Computed values

[r2SCAN+rVV10] GeMg19S14Se6 (I4/m, #87): G-modulus = 54 GPa, Young's modulus E = 131 GPa
[r2SCAN+U] CoInO5Sr2 (Cmc2_1, #36), absolute temperature 300 K: κ-weighted median phonon group velocity for transport along the least conductive direction = 2.2 km s⁻¹, median phonon lifetime (heat-carrying modes, minimum-κ direction) = 9.8 ps
[DFT (r2SCAN)] HfNb2B6 (P6/mmm) (remark: metallic, and in good metals electrons carry most of the heat): K/μ = 1.26, vl = 8.31 km s⁻¹, sound velocity vT (shear mode) = 5.16 km s⁻¹, vm = 5.69 km s⁻¹, Debye temperature θD = 801 K, minimum lattice thermal conductivity κ_min = 2.3 W m-1 K-1
[DFT (r2SCAN)] BaPdSr (Imma, #74): ρλ along the worst axis = 45.8 ×10⁻¹⁶ Ω m²
[r2SCAN with independent particles and HSE06's gap, at 589 nm] alpha-Si3N4 (P31c), gap: HSE06, wavelength: 589, thickness: 500: real part of the refractive index at 589 nm (provided the direct gap exceeds the photon energy) = 1.98, refractive-index anisotropy Δn at 589 nm (when below the direct energy gap) = 0.011
[DFT (r2SCAN)] Eu3GdO16P4 (Cm, #8): gadolinium site moment = 6.89 Bohr magnetons
[anisotropic Eliashberg theory in r2SCAN] Sc3Ni4As4 (Immm): r2SCAN superconducting critical temperature from the anisotropic Eliashberg equations with any spin–orbit coupling (SOC) correction applied = 0.0 K
[PET-MAD-S 1.6 (machine-learned potential)] ordered Cs0.5Li2.5Bi (P3m1, #156): B0 = 16 GPa
[DFT (r2SCAN)] Ba3F8 (Cm, #8): avg. Bader vol. (Ba) = 24.0 Å3, avg. Bader vol. (F) = 15.2 Å3
[DFT (r2SCAN)] ScSn2YZn2 (P6_3/mmc, #194), (10-10) slab, terminated by 0.5 Sc (out of YSc), with Zn (out of ZnSn), Sn (out of ZnSn), YSc0.5 (out of YSc) and ZnSn beneath: surface energy per unit area = 1.34 J m⁻²
[DFT (r2SCAN)] Co13Pt3 (Amm2, #38): maximum local magnetic moment = 2.01 Bohr magnetons, μ0M = 1.56 T, magnitude of the spin polarisation of the Fermi-level density of states = 64 %, energy by which FM order is favored over the best competing order = 68.8 meV per magnetic atom
[optPBE-vdW] hafnium monosulfide (P6_3/mmc, #194): electronic density of states near the Fermi level (within about 0.4 eV) = 0.349 states/eV per atom
[DFT (r2SCAN)] RuSb2Zr5 (I4/mcm, #140): EFG Vzz (Ru) = -6.28 ×10²¹ V/m², Ru quadrupolar asymmetry parameter ηQ = 0.00, absolute value of the nuclear quadrupole coupling constant of ruthenium = 69.8 MHz, highest ν_NQR(Ru) = 20.9 MHz, EFG Vzz (Sb) = 14.7 ×10²¹ V/m², Sb quadrupolar asymmetry parameter ηQ = 0.81
[hybrid DFT (HSE06)] Cu2MgSnSe4 (P-42m): computed band-gap energy = 0.46 eV
[r2SCAN+rVV10] ordered RbZnSb0.5As0.5 (P-6m2, #187): computed Eg^SOC = 0.00 eV
[DFT-PBEsol] Ag2SSe3SiZn (Cm, #8), biaxial ε∥ = -1.2%, (001) plane: cell volume per atom = 22.5 A^3/atom
[r2SCAN+rVV10] amorphous Hf25.8Ti4.4La3.7O66 (remark: a learned potential made the glass): density ρ = 8.47 g/cc
[r2SCAN+rVV10] amorphous Al34.8La5.2O60 (remark: a learned potential made the glass): density ρ = 3.70 g/cc
[r2SCAN+U] CrF6KPb (P-31c, #163): cell volume per atom = 16.0 A^3/atom
[DFT (r2SCAN)] FO12Se4Y3 (P6_3, #173), absolute temperature 300 K: cutoff frequency for 50% of the phonon heat transport = 32 1/cm, cutoff frequency for 90% of the phonon heat transport = 144 1/cm
[r2SCAN shifted to the HSE06 gap] Rb3LiPb4 (Cmcm): refractive index along the a axis at 589 nm = 3.12, refractive index n along [010] at λ = 589 nm = 4.28, refractive index at 589 nm for light polarized along c = 3.60
[DFT (r2SCAN)] Bi3O7Sc (C222_1, #20): number of electrons in occupied 6s states per Bi atom = 1.6, Bi 6s-band center vs. EF (occupied states) = -9.04 eV, number of electrons in occupied 6p states per Bi atom = 1.2, Bi 6p-band center vs. EF (occupied states) = -4.57 eV, number of electrons in occupied 3d states per Sc atom = 1.1, Sc 3d-band center vs. EF (occupied states) = -3.28 eV
[r2SCAN+rVV10] CaNi4Bi12 (Im-3): C11 = 123 GPa, C12 = 45.2 GPa, C44 = 17.0 GPa
[r2SCAN+U] Br6PuRb2 (P2_1/c, #14): number of electrons in occupied 4p states per Rb atom = 6.0, centroid of the occupied Rb 4p PDOS (E_VBM = 0) = -9.24 eV, number of electrons in occupied 6d states per Pu atom = 2.3, number of electrons in occupied 5f states per Pu atom = 4.9, centroid of the occupied Pu 5f PDOS (E_VBM = 0) = -1.64 eV, number of electrons in occupied 4p states per Br atom = 5.4
[DFT (r2SCAN)] MgPd2Zr (P4/mmm, #123): electronic density of states near the Fermi level (within about 0.2 eV) = 0.671 states/eV per atom, average vF = 4.964 10⁵ m/s
[DFT (r2SCAN)] Ca3CuPt8 (R3m, #160): imaginary dielectric function ε2 (interband only) at 3 eV = 12, imaginary dielectric function ε2 (interband only) at 5 eV = 6.0
[PET-MAD-S 1.6 (machine-learned potential)] TlAuCdS2 (P2/c), on the lattice of TlAgCdS2: B0 = 22 GPa
[HSE06 + SOC] In0.625Al0.0625Ga0.3125As0.8125P0.1875/InP, strained to InP (001): conduction band offset ΔEc (positive if lower in In0.625Al0.0625Ga0.3125As0.8125P0.1875) = 0.228 eV, valence band offset ΔEv (positive if lower in InP) = 0.344 eV, computed band gap of In0.625Al0.0625Ga0.3125As0.8125P0.1875 = 0.813 eV, computed band gap of InP = 1.38 eV
[r2SCAN+rVV10] La4Ni3Sb8 (I-42m, #121), 121Sb nuclear gamma resonance (NGR) spectrum: mean IS (vs. InSb) = 0.06 mm/s
[rVV10] PdS6Ta2 (C2/m, #12), +1.5% biaxial (001) strain at constant perpendicular cell length: electronic density of states near the Fermi level (within about 0.2 eV) = 0.101 states/eV per atom, strain energy = 3.273 meV atom⁻¹, avg. in-plane stress (+ = tension) = 1.754 GPa
[hybrid DFT (HSE06)] CoMnNiPt (Pmmm, #47): magnetization M = 1.88 Bohr magnetons per atom
[r2SCAN+rVV10] amorphous Hf23.7Ti9.7O66.7 (remark: a learned potential made the glass): harmonic specific heat at 100 K = 0.130 kJ/(kg K), harmonic specific heat at 150 K = 0.198 kJ/(kg K), harmonic specific heat at 200 K = 0.252 kJ/(kg K), harmonic specific heat at 250 K = 0.293 kJ/(kg K), harmonic specific heat at 300 K = 0.323 kJ/(kg K), harmonic specific heat at 400 K = 0.362 kJ/(kg K)